DFT results

TiBaSeS2 [C222_1, #20]
functional: r2SCAN meta-GGA
average atomic basin volume of barium from Bader analysis: 27.1 Å^3
average atomic basin volume of titanium from Bader analysis: 9.0 Å^3
average atomic basin volume of selenium from Bader analysis: 30.9 Å^3
average atomic basin volume of sulfur from Bader analysis: 27.5 Å^3

K3AgTe4 [Immm]
functional: r²SCAN+rVV10
average atomic basin volume of potassium from Bader analysis: 23.9 Å^3
average atomic basin volume of silver from Bader analysis: 27.5 Å^3
average atomic basin volume of tellurium from Bader analysis: 50.4 Å^3

Ga3Cu2Ca4 [C2/m, #12]
functional: r2SCAN meta-GGA
average atomic basin volume of calcium from Bader analysis: 18.7 Å^3
average atomic basin volume of copper from Bader analysis: 22.9 Å^3
average atomic basin volume of gallium from Bader analysis: 30.0 Å^3

V3Pb2O9 [P1, #1]
functional: r²SCAN+U
average atomic basin volume of lead from Bader analysis: 20.8 Å^3
average atomic basin volume of vanadium from Bader analysis: 7.3 Å^3
average atomic basin volume of oxygen from Bader analysis: 14.2 Å^3

Pd5MnSc2 [Pbam, #55]
functional: r2SCAN meta-GGA
average atomic basin volume of scandium from Bader analysis: 10.0 Å^3
average atomic basin volume of manganese from Bader analysis: 12.2 Å^3
average atomic basin volume of palladium from Bader analysis: 19.0 Å^3

CsFe3Se2O6F6 [P-3m1, #164]
functional: r²SCAN+U
average atomic basin volume of cesium from Bader analysis: 36.7 Å^3
average atomic basin volume of iron from Bader analysis: 7.4 Å^3
average atomic basin volume of selenium from Bader analysis: 15.3 Å^3
average atomic basin volume of oxygen from Bader analysis: 16.0 Å^3
average atomic basin volume of fluorine from Bader analysis: 14.4 Å^3

AsPO5 [P212121]
functional: r2SCAN meta-GGA
average atomic basin volume of arsenic from Bader analysis: 5.5 Å^3
average atomic basin volume of phosphorus from Bader analysis: 2.7 Å^3
average atomic basin volume of oxygen from Bader analysis: 13.5 Å^3

Cr3FeAl2 [P4mm]
functional: r2SCAN meta-GGA
average atomic basin volume of chromium from Bader analysis: 13.9 Å^3
average atomic basin volume of iron from Bader analysis: 15.2 Å^3
average atomic basin volume of aluminum from Bader analysis: 11.0 Å^3

Y2RuAuC [P4/mmm]
functional: r2SCAN meta-GGA
average atomic basin volume of yttrium from Bader analysis: 14.9 Å^3
average atomic basin volume of ruthenium from Bader analysis: 22.1 Å^3
average atomic basin volume of gold from Bader analysis: 31.0 Å^3
average atomic basin volume of carbon from Bader analysis: 12.7 Å^3

alpha-Sn4Ir
functional: r2SCAN meta-GGA
average atomic basin volume of iridium from Bader analysis: 23.5 Å^3
average atomic basin volume of tin from Bader analysis: 23.3 Å^3

Ni4NbAs2 [P4_2/mnm, #136]
functional: r2SCAN meta-GGA
average atomic basin volume of niobium from Bader analysis: 14.5 Å^3
average atomic basin volume of nickel from Bader analysis: 10.9 Å^3
average atomic basin volume of arsenic from Bader analysis: 15.3 Å^3

Ca3AgZn2 [P4/mmm]
functional: r2SCAN meta-GGA
average atomic basin volume of calcium from Bader analysis: 15.3 Å^3
average atomic basin volume of silver from Bader analysis: 35.2 Å^3
average atomic basin volume of zinc from Bader analysis: 33.2 Å^3